Computed values

When Nb<sub>2</sub>Co<sub>2</sub>GaSb (I-42d, No. 122) is calculated with r2SCAN with spin–orbit coupling (remark: The undoped crystal's own electrons and holes change the coefficient by 10 μV/K or more up to 10¹⁹ per cm³ at 900 K, and the second set's often at heavier doping and lower temperature too. Those values hang on the gap, and on giving electrons and holes the same relaxation time. HSE06 gives these bands a gap of 1.22 eV), the n<sub>i</sub>(600 K) is 1.2e+16 cm⁻³ and the n<sub>i</sub>(900 K) is 8.6e+17 cm⁻³.